DFT results

CdFe2I6Cl2 in P-3, No. 147 / HSE06 / calculated E_g^dir 2.23 eV / calculated E_g^SOC 1.91 eV
1L-MoSe2 contacted by Al(111) / r2SCAN+rVV10 / ideal work of separation (unrelaxed) 0.416 J m-2 / interlayer spacing at the contact 3.15 Å / contact work function 4.05 eV
barium metasilicate (BaSiO3) in P212121, No. 19, substitutional nitrogen impurity at the oxygen site, crystallographic site 4a located at 0.18, 0.28, 0.54 / r2SCAN with HSE06 band edges / emission FWHM at room temperature for electron capture in charge state 0 0.76 eV
hafnium digermanide (HfGe2) in Fddd, No. 70, same cell size and shape as TiGe2 / rev-vdW-DF2 / DOS within ~0.2 eV of E_F 0.311 states/eV per atom
RbTaF3 in Pm-3m, No. 221, (001) biaxial strain, ε_∥ = -2.25%, ε_⊥ = 0 / PBEsol / lowest optical phonon frequency at Γ (imaginary shown as negative) 76.74 cm^-1
amorphous Ta–Si–O (22.5 at.% Ta, 7.1 at.% Si and 70.4 at.% O) / r2SCAN+rVV10 (remark: a learned potential made the glass) / harmonic heat capacity at 500 K 0.396 J/(g K) / harmonic heat capacity at 600 K 0.414 J/(g K)
K8O3Br2 in C2/m, No. 12 / r2SCAN+rVV10 / hull distance 53 meV/atom / crystal binding energy relative to isolated atoms 2.85 eV per atom / ρ 2.14 g/cm³
Mg14ZrAl in Amm2 / r²SCAN / mean Bader atomic volume of magnesium 16.9 Å3 / mean Bader atomic volume of zirconium 60.4 Å3 / mean Bader atomic volume of aluminum 46.7 Å3
Bi8S3 in R-3m, No. 166 / r2SCAN+rVV10 / net spin moment 0.0 μB per atom
Fe4Pt5 in I4/mmm, No. 139 / MS1 / net spin moment 1.6 μB per atom
LaTiPt2Zn in I-4m2, No. 119 / r²SCAN / unit cell dimension a 4.070 Å / length of lattice vector c 11.98 Å / ρ 10.75 g/cm³ / avg. NN distance r_NN 2.718 Å
RbMnP in P4/nmm, No. 129 / r2SCAN+rVV10 / modulus of rigidity (G) 21.0 GPa / Young's modulus (Y) 50.7 GPa / transverse contraction ratio 0.21 / ρ 3.94 g/cm³ / bulk modulus −V(∂P/∂V) 27.0 GPa / universal anisotropy index A^U 1.6
SrCa2ZnO4 in Cmcm, No. 63 / r²SCAN / bulk-to-shear modulus ratio 1.81 / longitudinal wave velocity 6.52 km/s / transverse sound velocity 3.68 km/s / average elastic wave velocity v_m 4.09 km/s / characteristic Debye temperature Θ 504 K / minimum lattice thermal conductivity κ_min 1.3 W m-1 K-1
rhombohedral Ba2NF(10-14)/orthorhombic SiS2(010) stack / r2SCAN+rVV10 / interfacial work of separation 0.33 J m-2 / closest atomic contact across the interface 3.44 Å / interface dipole potential step ΔV -1.21 eV
Ga2TeSeS in Cc, No. 9 / r2SCAN+rVV10 / principal component of the electric field gradient at the tellurium site -23.5 ×10²¹ V/m² / EFG asymmetry parameter η at the Te site 0.49 / principal component of the electric field gradient at the selenium site -32.9 ×10²¹ V/m² / EFG asymmetry parameter η at the Se site 0.48 / principal component of the electric field gradient at the sulfur site -11.1 ×10²¹ V/m² / EFG asymmetry parameter η at the S site 0.15
Sr2Ca2Zn3Si5 in P-6m2, No. 187 / r²SCAN / real part of the dielectric function at 633 nm 6.5 / imaginary part of the dielectric function at 633 nm 18
(H3O)BF4 in P-1, No. 2 / r2SCAN+rVV10 / highest lattice vibrational frequency 3341 cm^-1 / maximum longitudinal phonon frequency at the Gamma point 3341 cm^-1 / DOS-weighted average phonon frequency ω_av 867 cm^-1 / Debye temperature from the mean phonon frequency 1663 K / largest phonon band gap 1390 cm^-1 / vibrational zero-point energy 161.2 meV/atom
K2CaZn2Se4 in C2/m, No. 12 / r2SCAN+rVV10 / d_NN(Zn–Se) 2.38 Å / d_NN(Ca–Se) 2.90 Å / d_NN(K–Se) 3.35 Å
Gd2TiO5 in Pnma, (001) surface, ending in O over Gd, from the bulk band edges / r²SCAN / VBM depth below vacuum 5.6 eV
Al3AsP2 in Cc, No. 9 / MACE-MPA-0 (machine-learned potential) / formation energy from the elements -0.6 eV per atom
film of tetragonal Nb5Se4(110) on monoclinic B4C(010) / r2SCAN+rVV10 with HSE06 band edges (remark: this method failed a lab check: a barrier's change between two metals on one substrate) / n-type Schottky barrier 2.16 eV / p-type Schottky barrier 1.63 eV
Ba3Pd4P4 in C2/m, No. 12 / r²SCAN / electron occupation of the 5p subshell per barium atom 6.0 / mean energy of the filled barium 5p states measured from the Fermi level -13.27 eV / electron occupation of the 4d subshell per palladium atom 9.3 / mean energy of the filled palladium 4d states measured from the Fermi level -3.17 eV / electron occupation of the 3p subshell per phosphorus atom 4.1 / mean energy of the filled phosphorus 3p states measured from the Fermi level -3.24 eV
Cd2MgSe3 in Immm / HSE06 / average volume per atom 22 A^3/atom
Pb2(BO3)Br in P321, No. 150, hole carriers / r2SCAN with spin–orbit coupling / maximum PF/τ at room temperature 22 ×10¹⁰ W/(m K² s) / maximum PF/τ at 600 K 42 ×10¹⁰ W/(m K² s) / maximum PF/τ at 900 K 47 ×10¹⁰ W/(m K² s)
RbEuGaTe3 in Cmcm, No. 63 / r2SCAN+rVV10 / net spin moment 0.0 μB per atom
CaAs2 in Pnma, No. 62 / r²SCAN / R at λ = 450 nm 42 % / R at λ = 550 nm 38 % / R at λ = 633 nm 38 % / R at λ = 650 nm 38 %
Ca3PbSe4 in I4/mmm, No. 139 / WC / directionally averaged hole effective mass (harmonic mean) 0.184 m_0
Ba4N2HI in R-3m, No. 166 / HSE06 / lowest optical phonon frequency at Γ (imaginary shown as negative) 24.32 cm^-1
ilmenite-type CuVO3 in R-3, at 300 K / r²SCAN / frequency at 50% cumulative lattice thermal conductivity 65 cm^-1 / frequency at 90% cumulative lattice thermal conductivity 247 cm^-1
ScFe2Al4 in I4/mmm, No. 139 / r²SCAN / principal component of the electric field gradient at the scandium site 1.34 ×10²¹ V/m² / EFG asymmetry parameter η at the Sc site 0.14 / magnitude of the Sc quadrupole coupling constant 7.12 MHz / highest Sc NQR frequency 1.52 MHz / principal component of the electric field gradient at the iron site -5.10 ×10²¹ V/m² / EFG asymmetry parameter η at the Fe site 0.41
K2UF6 in P-62m / PET-OMat-S (machine-learned potential) / single-crystal elastic constant C44 13.20 GPa / ν_VRH 0.322 / polycrystalline longitudinal sound velocity 3.744 km/s / transverse wave speed c_T in a polycrystalline solid 1.917 km/s / Debye temperature from elastic constants 253.4 K
CsRbPo4 in P4/mmm / r2SCAN+rVV10 / principal component of the electric field gradient at the cesium site -9.31 ×10²¹ V/m² / EFG asymmetry parameter η at the Cs site 0.00 / magnitude of the Cs quadrupole coupling constant 0.772 MHz / highest Cs NQR frequency 0.165 MHz / principal component of the electric field gradient at the rubidium site -3.60 ×10²¹ V/m² / EFG asymmetry parameter η at the Rb site 0.00